Task: estimate the DFT-r2SCAN result for Au₂Ag (C2/m, No. 12).
Answer: density ρ 15.94 g/cm³, average nearest-neighbor distance ⟨dNN⟩ 2.895 Å, lattice constant a 9.264 Å, b lattice parameter 4.089 Å, lattice parameter c 5.841 Å and conventional unit cell angle β 109.1 degrees

Q: What does DFT-r2SCAN give for GaPt₁₂Mn₃ (P4/mmm, No. 123)?
A: The density ρ is 17.89 g/cm³, the ΔE vs. competing phases is 7 meV atom⁻¹, the cohesion energy is 5.54 eV per atom and the DOS(EF) is 0.72 per eV per atom.

Task: estimate the r²SCAN+rVV10 result for W₃KTe₃ (P6₃/m, No. 176).
Answer: density ρ 8.69 g/cm³, ΔE vs. competing phases -32 meV atom⁻¹ and cohesion energy 5.18 eV per atom

Q: What does r²SCAN+rVV10 give for GaTl₃Te₄ (I4̄2m, No. 121)?
A: The density ρ is 7.71 g/cm³, the ΔE vs. competing phases is 13 meV atom⁻¹ and the cohesion energy is 2.84 eV per atom.

Q: What does DFT-r2SCAN give for Na₄Ge₂Te₅ (P1̄, No. 2)?
A: The density ρ is 4.23 g/cm³, the ΔE vs. competing phases is -20 meV atom⁻¹ and the cohesion energy is 2.85 eV per atom.

Q: What does DFT-PBEsol give for Co₂Cu₄K₂S₅ (I4/mmm, No. 139)?
A: The density ρ is 4.68 g/cm³, the ΔE vs. competing phases is 51 meV atom⁻¹ and the DOS(EF) is 0.38 per eV per atom.

Q: What does DFT-HSE06 give for HfHg₃Se₂Br₆ (P2₁/c, No. 14)?
A: The density ρ is 6.110 g/cm³, the average nearest-neighbor distance ⟨dNN⟩ is 2.573 Å, the lattice constant a is 7.184 Å, the b lattice parameter is 7.825 Å, the lattice parameter c is 13.71 Å and the conventional unit cell angle β is 90.44 degrees.

Task: estimate the r²SCAN+rVV10 result for amorphous Zr37La36Hf27 oxynitride with 10% N (remark: a learned potential made the glass).
Answer: density ρ 6.73 g/cm³